First-principles data

CrAu2Ni in I-4m2, -1.2% uniaxial strain along [110] by PBEsol+DMFT → largest local d moment surviving at long times in the paramagnet 4.118 μB, max. instantaneous d moment 4.239 μB
Re4Fe7RhSi4 in P-43m by PBEsol+DMFT → largest local d moment surviving at long times in the paramagnet 1.380 μB, max. instantaneous d moment 2.022 μB
Hf3MoSi2 in P2/m by PBEsol+DMFT → largest local d moment surviving at long times in the paramagnet 0.067 μB, max. instantaneous d moment 1.649 μB, m*/m_band 1.018
Co19PdB8P4 in C2/m by PBEsol+DMFT → largest local d moment surviving at long times in the paramagnet 0.386 μB, max. instantaneous d moment 1.472 μB
ZrV2WN2 in P4mm by PBEsol+DMFT → largest local d moment surviving at long times in the paramagnet 0.348 μB, max. instantaneous d moment 1.890 μB, m*/m_band 1.248
Mn2GaS4 in Fd-3m by PBEsol+DMFT (remark: not the ground state) → largest local d moment surviving at long times in the paramagnet 4.197 μB, max. instantaneous d moment 4.287 μB
NiPd4Se in C2/m, fixed Pd4PtSe cell by PBEsol+DMFT → largest local d moment surviving at long times in the paramagnet 0.755 μB, max. instantaneous d moment 1.057 μB
Ti3NbRu3Co in P4mm by PBEsol+DMFT → largest local d moment surviving at long times in the paramagnet 0.864 μB, max. instantaneous d moment 1.745 μB, m*/m_band 1.869
YMn2Pd9 in P4/mmm by PBEsol+DMFT (remark: not the ground state) → largest local d moment surviving at long times in the paramagnet 4.120 μB, max. instantaneous d moment 4.198 μB
pentavanadium octasulfide in C2/m, substitutional gold impurity at the vanadium site (Au_V) (site 1 of 3), 1 of 10 replaced by PBEsol+DMFT → largest local d moment surviving at long times in the paramagnet 1.900 μB, max. instantaneous d moment 2.370 μB
Hf4FeZn in P4/mmm by PBEsol+DMFT → largest local d moment surviving at long times in the paramagnet 0.307 μB, max. instantaneous d moment 1.675 μB, m*/m_band 1.143
FeIr2Zn in P4/mmm by PBEsol+DMFT → largest local d moment surviving at long times in the paramagnet 1.344 μB, max. instantaneous d moment 2.171 μB